We ran DFT-HSE06 on Ca5Al6O14 (Cmc21) and found that its phonon MFP at 50% of cumulative κ$_{L}$ at 300 K from the HSE06 Boltzmann transport equation is 24.1 nm and its four-phonon scattering fraction for heat-carrying phonons at 300 K (BTE, HSE06) is 14.5 %.